At the r²SCAN with HSE06 band edges level, a K-on-Ba substitution in yavapaiite-type BaGeP<sub>2</sub>O<sub>8</sub> (remark: further charges may be stable) shows an emission linewidth at 300 K for electron capture by the 0 charge state of 0.82 eV.

According to HSE06 hybrid DFT, tetragonal AlMnLa<sub>2</sub>O<sub>6</sub> in #123 (remark: doubtful: it includes the strain energy of another functional's geometry) has a formation energy from the elements of -3.03 eV atom⁻¹.